{"formula": "K3In2RhO6 (potassium indium rhodium oxide)", "sg": "C2/m", "xc": "DFT (r2SCAN)", "K 3p orbital occupancy per atom": 5.9, "centre of gravity of the occupied K 3p states with respect to the top of the valence band [eV]": -13.68, "In 5s orbital occupancy per atom": 0.6, "centre of gravity of the occupied In 5s states with respect to the top of the valence band [eV]": -5.47, "In 5p orbital occupancy per atom": 0.7, "centre of gravity of the occupied In 5p states with respect to the top of the valence band [eV]": -4.02}
{"formula": "CsRbAuBr (cesium rubidium gold bromide)", "sg": "R3m", "xc": "r²SCAN+rVV10", "Br 4p orbital occupancy per atom": 5.8, "centre of gravity of the occupied Br 4p states with respect to the top of the valence band [eV]": -1.46}
{"formula": "Cs2W2O7 (cesium ditungstate)", "sg": "P21/c", "xc": "DFT (r2SCAN)", "Cs 5p orbital occupancy per atom": 5.9, "centre of gravity of the occupied Cs 5p states with respect to the top of the valence band [eV]": -6.38, "W 5d orbital occupancy per atom": 3.1, "centre of gravity of the occupied W 5d states with respect to the top of the valence band [eV]": -3.97, "O 2p orbital occupancy per atom": 4.9, "centre of gravity of the occupied O 2p states with respect to the top of the valence band [eV]": -2.26}
{"formula": "FeNi9Cu2 intermetallic", "sg": "P4/mmm", "xc": "DFT (r2SCAN)", "Fe 3d orbital occupancy per atom": 6.6, "occupied Fe 3d band centre relative to EF [eV]": -3.65, "Ni 3d orbital occupancy per atom": 8.8, "occupied Ni 3d band centre relative to EF [eV]": -2.15, "Cu 3d orbital occupancy per atom": 9.7, "occupied Cu 3d band centre relative to EF [eV]": -3.12}